According to RPBE, a (010)-oriented surface of orthorhombic Th3GeSi4 (space group Amm2) (remark: on (010), next to Si and Th) has a barrier to splitting gaseous N2 in RPBE of 0.18 eV, a barrier to splitting adsorbed N2 in RPBE of 0.76 eV and a transition-state energy for splitting N2 in RPBE of 0.18 eV.